Computed values

CsHBrCl in Ima2 by r2SCAN+rVV10 -> conduction-band effective mass 0.43 m0
Ca3Au2Zn3 in Cmcm by DFT (r2SCAN) -> width of the photon-energy range with hyperbolic dispersion 0.00 eV, mean interband ε″ (800–2500 nm) 47
K2SbCl3F2 in P212121 by DFT (r2SCAN) -> formation energy from the elements -2.16 eV per atom
SrNbOsGa in F-43m by DFT (r2SCAN) -> formation energy from the elements 0.26 eV per atom
YNbN2 in P63/mmc, at 600 K by DFT (r2SCAN) -> ω at 50% κph accumulation (100 nm grains) 177 1/cm, ω at 90% κph accumulation (100 nm grains) 227 1/cm
2H-vanadium ditelluride in P63/mmc by r2SCAN+rVV10 -> magnetic moment 0.33 μ_B/atom
Bi(TeO3)I in P21/c, (110) surface, terminated by O over O (out of TeO2), Te, TeO (out of TeO2) and O, from the bulk band edges by hybrid DFT (HSE06) -> valence band maximum below the vacuum level 6.32 eV
Sr2BiInS5 in Cmc21 by r2SCAN+rVV10 -> electron occupation of the 6s subshell per bismuth atom 2.0, bismuth 6s band centre (filled states only, valence band top at zero) -9.75 eV, electron occupation of the 6p subshell per bismuth atom 2.2, electron occupation of the 5s subshell per indium atom 1.0, indium 5s band centre (filled states only, valence band top at zero) -6.54 eV, electron occupation of the 5p subshell per indium atom 1.6
YbYS3 in Cmcm by DFT (r2SCAN) -> magnetic moment 0.00 μ_B/atom
alpha-alumina, vacancy–fluorine complex (VO–FO) by PBE0 (remark: F_O–v_O(-2) has rearranged away from the named sites; at or just beyond a band edge in HSE06) -> ε(3-/2-) − Ev 8.53 eV, Ec − ε(3-/2-) 0.32 eV
PdNi2B in Cmcm, -0.5% biaxial strain in the (001) plane by DFT (r2SCAN) -> electronic density of states near the Fermi level (within about 0.2 eV) 0.586 states/eV per atom, energy relative to the unstrained structure 0.311 meV atom⁻¹, mean biaxial stress (tension positive) -1.069 GPa
anatase (titanium dioxide), +1% biaxial strain in the (100) plane by DFT (r2SCAN) -> calculated Eg^dir 2.862 eV; vs observed: unstrained TiO2 (anatase, I41/amd): smallest direct gap 3.5 eV
Ag2TeO3 (silver tellurite) in P21/c by hybrid DFT (HSE06) -> calculated minimum vertical gap between the valence and conduction bands 3.29 eV, calculated band-gap energy (incl. SOC) 3.09 eV
full-Heusler YPd2Bi, n-type carriers by HSE06 + SOC -> maximum power factor per unit relaxation time (PF/τ) at 300 K 5.9 ×10¹⁰ W/(m K² s), maximum power factor per unit relaxation time (PF/τ) at 600 K 12 ×10¹⁰ W/(m K² s), maximum power factor per unit relaxation time (PF/τ) at 900 K 12 ×10¹⁰ W/(m K² s)
MnS2 (manganese disulfide) in P-3m1 by LDA (VWN) -> magnetic moment 0.95 μ_B/atom
Sr2Y3Sn4 in P21/c by DFT (r2SCAN) -> G 34.9 GPa, Young's modulus (Y) 85.6 GPa, Poisson's ratio ν 0.23, mass per unit volume 5.47 g/cm³, bulk modulus 52.0 GPa, A^U 0.18